In4N3As (Pm) by PBEsol => volume of the unit cell (Z = 1) 144.7 Å³
Na2BaSrAs2 (P-4m2) by r2SCAN => volume of the unit cell 198.1 Å³, number of formula units Z 1, volume per atom 33.01 Å³
intermetallic Cs$_2$K$_2$Cu$_3$Ag (Pmm2) by AM05 => volume of the unit cell 297.1 Å³, number of formula units Z 1, volume per atom 37.14 Å³
lanthanum niobium oxide (LaNbO$_3$) (P-1) by r2SCAN => volume of the unit cell 285.6 Å³, number of formula units Z 4